{"compound": "YPaRe4", "space_group": "P-3m1", "method": "r2SCAN meta-GGA", "unit cell volume [Å³]": 222.6, "number of atoms in the cell": 12}
{"compound": "Na₇SnAs", "space_group": "No. 156", "method": "DFT (PBE)", "volume of the unit cell (Z = 1) [Å³]": 239.7}
{"compound": "Ti₃AlO", "space_group": "No. 221", "method": "r2SCAN meta-GGA", "cell volume (5 atoms) [Å³]": 69.25}
{"compound": "ZnIn₂GeN₄", "space_group": "No. 33", "method": "r2SCAN meta-GGA", "conventional cell volume (Z = 4) [Å³]": 428.5}
{"compound": "PbAl₂ZrO₆", "space_group": "No. 123", "method": "MACE-MPA-0 (machine-learned potential)", "volume of the unit cell [Å³]": 105.5, "number of formula units Z": 1}
{"compound": "RhCoNi₂Cu₂", "space_group": "No. 8", "method": "DFT (PBEsol)", "unit-cell volume (12 atoms) [Å³]": 136.1, "volume per atom [Å³]": 11.34}
{"compound": "Ca₃SbBO₃", "space_group": "No. 194", "method": "r²SCAN+rVV10", "cell volume V (16 atoms) [Å³]": 288.3}
{"compound": "Na₃NpF₇", "space_group": "No. 8", "method": "r²SCAN+U", "volume of the conventional unit cell (Z = 2) [Å³]": 330.2}
{"compound": "Cd₅SSe₄", "space_group": "No. 160", "method": "PET-OMat-S (machine-learned potential)", "cell volume (hexagonal axes) [Å³]": 873.5, "number of formula units Z": 3}
{"compound": "Na₃Y(CO₃)₃", "space_group": "No. 40", "method": "HSE06 hybrid DFT", "conventional cell volume (64 atoms) [Å³]": 762.2, "volume per atom [Å³]": 11.91}
{"compound": "Gd₂W₄O₁₅", "space_group": "No. 14", "method": "r2SCAN meta-GGA", "unit cell volume [Å³]": 686.3, "number of atoms in the cell": 42, "volume per atom [Å³]": 16.34}
{"compound": "CuTi₂Te₄", "space_group": "No. 12", "method": "PET-OMat-S (machine-learned potential)", "unit cell volume [Å³]": 338.1, "number of atoms in the cell": 14}